Pt3S4 [C2/m] / r²SCAN+rVV10 / cell volume (14 atoms) 239.4 Å³